Calculated properties

- Sr2VMoO6 in Cmmm: r²SCAN+U me* 1.30 m_0
- ZrSr2O4 in #55, La-on-Sr substitution, defect formation energy minimized over growth conditions: r²SCAN with HSE06 band edges (remark: further charges may be stable) ΔEf(q = +1) with the Fermi energy at the VBM -4.27 eV, ΔEf(q = 0) with the Fermi energy at the VBM 0.33 eV
- In2AuEu in #63: DFT (r2SCAN) ρλ product along the least favorable axis 28.3 ×10⁻¹⁶ Ω m², spin polarization of the current -31 %
- Ca3Zn4Si4 in Immm: DFT (r2SCAN) reflectivity at 450 nm 50 %, reflectivity at 550 nm 44 %, reflectivity at 633 nm 42 %, reflectivity at 650 nm 41 %
- Ca3Ni6Cu2Al in R-3m: DFT (r2SCAN) imaginary part of the dielectric constant due to interband transitions at 3 eV 10, imaginary part of the dielectric constant due to interband transitions at 5 eV 4.7
- MgSrCs2I6 in #225: r²SCAN+rVV10 m*_DOS (electrons) 0.33 m_0, conduction-band effective DOS at 300 K 4.8e+18 per cm³, CB1–CB2 separation 0.68 eV, effective hole mass 1.3 m_0, DOS effective mass m*_DOS (holes) 5.3 m_0, valence band effective density of states Nv at 300 K 3e+20 per cm³
- michenerite (PdBiTe): r²SCAN+rVV10 number of electrons in occupied 6s states per Bi atom 1.9, mean energy of the filled bismuth 6s states measured from the Fermi level -11.07 eV, number of electrons in occupied 6p states per Bi atom 2.9, mean energy of the filled bismuth 6p states measured from the Fermi level -3.26 eV, number of electrons in occupied 4d states per Pd atom 9.2, mean energy of the filled palladium 4d states measured from the Fermi level -3.46 eV
- Mg2B2O5 in #14: diffusion Monte Carlo on cohesion (with LDA's fixed nodes, against r²SCAN) ΔE_coh (DMC − DFT) -0.07 eV atom⁻¹
- GaSb, Sb on the Ga site, defect formation energy minimized over growth conditions: r²SCAN+rVV10 with HSE06 band edges ΔEf(q = +2) with the Fermi energy at the VBM 0.88 eV, ΔEf(q = +1) with the Fermi energy at the VBM 1.13 eV, ΔEf(q = 0) with the Fermi energy at the VBM 1.83 eV, ΔEf(q = -1) with the Fermi energy at the VBM 3.10 eV, ΔEf(q = -2) with the Fermi energy at the VBM 3.96 eV, ΔEf(q = -3) with the Fermi energy at the VBM 5.29 eV
- Heusler AlMnAu2: DFT (r2SCAN) elastic constant C11 142 GPa, elastic constant C12 129 GPa, elastic constant C44 56.3 GPa
- V2KBr6 in #162, AFM stacking of FM (11-20) layers: SOGGA magnetization M 0.00 μB per atom
- SeO2 in #4: DFT-LDA calculated electronic band gap 2.91 eV
- LaNiZn3 in Cmcm: DFT (r2SCAN) electric field gradient Vzz at La -6.59 ×10²¹ V/m², La quadrupolar asymmetry parameter ηQ 0.45, La NQCC (absolute value) 32.8 MHz, highest pure quadrupole resonance frequency of lanthanum 6.89 MHz, electric field gradient Vzz at Ni 4.09 ×10²¹ V/m², Ni quadrupolar asymmetry parameter ηQ 0.23
- ordered Hf0.5Zr0.5O2 in #7, pair made of a Sr-on-Hf substitution and a Mg-on-Hf substitution, ordered mixed crystal: DFT (r2SCAN) (remark: the host may rearrange around Mg_Hf–Sr_Hf(-2)) (0/2-) CTL above the VBM 0.32 eV, (2-/4-) CTL above the VBM 1.17 eV
- GaFe8Ge2 in #71: DFT (r2SCAN) number of electrons in occupied 3d states per Fe atom 6.8, mean energy of the filled iron 3d states measured from the Fermi level -2.78 eV, number of electrons in occupied 4s states per Ga atom 1.3, mean energy of the filled gallium 4s states measured from the Fermi level -7.84 eV, number of electrons in occupied 4p states per Ga atom 2.8, mean energy of the filled gallium 4p states measured from the Fermi level -3.94 eV
- YRhPt2Ge2 in P-3m1: DFT (r2SCAN) L* 76, CIE a* 5, b* value 2, colour coordinate C* (CIELAB) 5